DFT results

monoclinic TaNi3
functional: DFT (LDA)
spin moment of Ni: 0.00 μB